DFT results

C$_{11}$H$_{14}$Cl$_2$F$_4$N$_2$OOs [P-1, No. 2]; r2SCAN+rVV10; distance to the convex hull: 245 meV per atom; E$_{coh}$ per atom: 4.62 eV/atom; density ρ: 2.50 g cm⁻³; ΔE$_f$ with SOC: -0.484 eV/atom
NaAlF$_4$ [P2$_1$/c, No. 14]; DFT-r2SCAN; distance to the convex hull: 11 meV per atom; E$_{coh}$ per atom: 4.97 eV/atom; density ρ: 3.06 g cm⁻³
CaCoTeO$_5$ [C2/c, No. 15]; r2SCAN+U; distance to the convex hull: 16 meV per atom; density ρ: 4.87 g cm⁻³; ΔE$_f$ with SOC: -1.859 eV/atom
In$_2$ZrBr$_2$Cl$_4$ [C2/m, No. 12]; r2SCAN+rVV10; distance to the convex hull: 4 meV per atom; E$_{coh}$ per atom: 3.71 eV/atom; density ρ: 3.99 g cm⁻³
ZnInCrS4 [Imma]; DFT-r2SCAN; distance to the convex hull: 28 meV per atom; E$_{coh}$ per atom: 3.66 eV/atom; density ρ: 4.34 g cm⁻³
FeAl$_2$O$_4$ [Imma, No. 74]; r2SCAN+U; distance to the convex hull: 73 meV per atom; density ρ: 4.29 g cm⁻³ [experiment: FeAl2O4 (hercynite spinel, Fd-3m): density 4.258 g/cm³]
NaMnAlF6 [P-31c]; r2SCAN+U; distance to the convex hull: 18 meV per atom; density ρ: 3.48 g cm⁻³
Sr3CaSb2O9 [P21/c]; DFT-r2SCAN; distance to the convex hull: 0.0 meV per atom; E$_{coh}$ per atom: 5.12 eV/atom; density ρ: 5.59 g cm⁻³; ΔE$_f$ with SOC: -2.576 eV/atom